Compound; Symmetry; Functional; Theoretical band gap [eV]
NiRh2F11; Iba2, no. 45; HSE06; 0.38